Calculated properties

Crystal & Symmetry & Method & Remark & Result \\
\hline
francium gadolinium manganese selenide FrGdMnSe3 & Cmcm, no. 63 & r2SCAN+rVV10 & - & conventional cell volume (Z = 4) 752.9 Å³ \\
strontium hydride chloride & P4/nmm, no. 129 & rev-vdW-DF2 & - & conventional cell volume (Z = 2) 117.3 Å³; volume per atom 19.55 Å³ \\
C15 ZrZn2 & Fd-3m, no. 227 & HSEsol & - & unit cell volume (24 atoms) 392.6 Å³ \\
In4AlAsP3Sb & P1, no. 1 & PBEsol+D3 & - & unit-cell volume 262.9 Å³; number of formula units Z 1 \\
PbP2N4 & Pna2_1, no. 33 & r2SCAN+rVV10 & - & unit-cell volume 366.5 Å³; number of atoms in the cell 28; volume per atom 13.09 Å³ \\
RhPt4 intermetallic & I4/m, no. 87 & PBEsol & - & unit cell volume 147.1 Å³; number of formula units Z 2 \\
Al2PAs & P-4m2, no. 115 & GFN1-xTB (tight binding) & - & cell volume (4 atoms) 85.79 Å³; volume per atom 21.45 Å³ \\
rubidium tantalum selenide Rb3TaSe4 & R3c, no. 161 & PBE & - & volume of the unit cell (hexagonal axes) 1807 Å³; number of atoms in the cell 48 \\
antifluorite magnesium stannide & Fm-3m, no. 225 & optB88-vdW & - & unit-cell volume (Z = 4) 316.0 Å³ \\
AlIn intermetallic & P4/mmm, no. 123 & PBE & - & cell volume V 44.43 Å³; number of formula units Z 1; volume per atom 22.22 Å³ \\
zinc cadmium mercury telluride Zn2CdHgTe4 & Cm, no. 8 & PBEsol & - & volume of the unit cell 492.7 Å³; number of formula units Z 2 \\
PtCo2NiGe2 & Pmm2 & r2SCAN & doubtful & volume of the unit cell 78.35 Å³; number of atoms in the cell 6 \\
rhodium aluminum germanide Rh2Al2Ge & P-3m1, no. 164 & HSE06 & - & unit cell volume 75.98 Å³; number of atoms in the cell 5; volume per atom 15.20 Å³ \\
Fe2NiPd intermetallic & C2/m, no. 12 & EAM (force field) & - & unit cell volume 100.1 Å³; number of atoms in the cell 8; volume per atom 12.51 Å³ \\
BaSbO2At & Cmcm, no. 63 & r2SCAN+rVV10 & - & unit cell volume 501.4 Å³; number of formula units Z 4 \\
NbMoCN & R3m, no. 160 & PET-MAD-S 1.6 (machine-learned potential) & - & volume of the unit cell (hexagonal axes) 129.9 Å³; number of formula units Z 3; volume per atom 10.83 Å³ \\
molybdic oxide & I23, no. 197 & r2SCAN & - & cell volume 427.5 Å³; number of formula units Z 8 \\
lanthanum copper indium germanide La2Cu3InGe4 & P-4m2, no. 115 & r2SCAN & - & volume of the unit cell 194.2 Å³; number of atoms in the cell 10 \\
silver iridium sulfide AgIrS2 & P-3m1, no. 164 & HSE06 & - & unit cell volume (4 atoms) 70.26 Å³ \\
zirconium platinum germanide Zr4PtGe & I422, no. 97 & r2SCAN & - & volume of the unit cell 242.3 Å³; number of formula units Z 2 \\
InAlP2 & Ima2 & SevenNet-l3i5 (machine-learned potential) & - & cell volume V 752.6 Å³; number of formula units Z 8 \\
sodium bismuth sulfide & Fd-3m, no. 227 & r2SCAN+rVV10 & - & cell volume V (Z = 16) 1499 Å³ \\
TlBi2 intermetallic & Cmmm, no. 65 & r2SCAN & - & unit cell volume (Z = 2) 191.9 Å³ \\
Sb3AsP12 & R3m, no. 160 & rev-vdW-DF2 & - & unit cell volume (hexagonal axes, 48 atoms) 1029 Å³; volume per atom 21.45 Å³ \\
chromium cobalt boride Cr2CoB2 & Immm, no. 71 & r2SCAN & - & unit cell volume 88.10 Å³; number of atoms in the cell 10 \\
LiRh2In intermetallic & Fm-3m, no. 225 & CHGNet 0.3.0 (machine-learned potential) & - & conventional cell volume (16 atoms) 243.9 Å³ \\
Y2Zn2NiPtGe4 & C222, no. 21 & r2SCAN & - & volume of the unit cell 347.0 Å³; number of formula units Z 2 \\
MnNi2 & Fd-3m & PET-OMat-S (machine-learned potential) & not the ground state & conventional cell volume (24 atoms) 292.6 Å³; volume per atom 12.19 Å³ \\
zinc-blende SiGe & F-43m & PBE & - & unit-cell volume (8 atoms) 175.0 Å³ \\
NaHMn2O5 & Cm & PBE & not the ground state & cell volume V 208.5 Å³; number of atoms in the cell 18 \\
Pd7PbP2 & I4/mmm & r2SCAN & - & volume of the conventional unit cell 318.8 Å³; number of formula units Z 2 \\
potassium calcium ruthenium oxide K3Ca2RuO6 & C2/m, no. 12 & r2SCAN & - & unit cell volume (24 atoms) 350.6 Å³ \\